Computed values

formula	space group	system	theory	remark	result
B2 ScCd	Pm-3m	(211) surface	r2SCAN	-	work function Φ 3.58 eV
rhombohedral HfSiC2	R3m	under biaxial strain of -1.2% in the (0001) plane	SCAN	doubtful	harmonic average of the effective mass of holes over crystal directions 1.158 m_0